DFT results

| formula | symmetry | case | method | result |
|---|---|---|---|---|
| pyrite-type MgTe2 | - | oxygen replacing tellurium (OTe) | r2SCAN+rVV10 with HSE06 band edges | no. of unpaired electrons for defect charge 0 0.00; no. of unpaired electrons for defect charge -1 1; no. of unpaired electrons for defect charge -2 0.00 |
| Y3PdO6 | R-3, no. 148 | - | DFT (r2SCAN) | electron eff. mass (ab plane) 11 mₑ; electron effective mass m_e* along the c direction 14 mₑ |